Al2 C2 Mo3 Ti1 in P3m1
functional: r2SCAN meta-GGA
volume of the unit cell: 106.3 Å³
number of formula units Z: 1

ordered Sr₀.₈Ca₀.₂Cl₂ in R3̄m
functional: HSE06 hybrid DFT
volume of the unit cell (hexagonal axes): 1260 Å³
number of atoms in the cell: 45
volume per atom: 28.00 Å³

Cr1 Mn1 Ti2 in Fm3̄m
functional: DFT-LDA
volume of the unit cell (16 atoms): 201.6 Å³

AlRu in R-3m
functional: DFT-LDA
volume of the unit cell (hexagonal axes): 80.91 Å³
number of formula units Z: 3